Calculated properties

LDA gives antimony in copper at 200°C a relaxation volume of the impurity atom of 11.0 Å^3, an attempt frequency ν$_{0}$ of 3.57 THz, a Q (impurity diffusion) of 1.66 eV and a log10 of the impurity diffusion coefficient in cm² s⁻¹ of -19.73.